Formula  Functional  Remark  Highest optical phonon frequency at Γ [cm-1]
half-Heusler PtScSb  PBEsol  without LO-TO splitting  229